GeSiC in #156 (under an applied pressure of 6 GPa) was studied in GFN1-xTB (tight binding), where its near-Fermi-level density of states (DOS, window half-width ≈ 0.2 eV) equals 0.216 states/eV per atom.
CuV in #129 (under an applied pressure of 16 GPa) was studied in HSE06, where its near-Fermi-level density of states (DOS, window half-width ≈ 0.2 eV) equals 0.621 states/eV per atom and its average Fermi velocity equals 3.908 10⁵ m/s.
Cu3Si in #221 was studied in PBEsol, where its near-Fermi-level density of states (DOS, window half-width ≈ 0.2 eV) equals 0.288 states/eV per atom, its average Fermi velocity equals 9.669 10⁵ m/s, its ħω_p (directional average) equals 8.102 eV and its orientationally averaged ρλ figure of merit equals 7.708 10⁻¹⁶ Ω m².
PbBaAs in #11 was studied in r2SCAN, where its near-Fermi-level density of states (DOS, window half-width ≈ 0.2 eV) equals 0.565 states/eV per atom.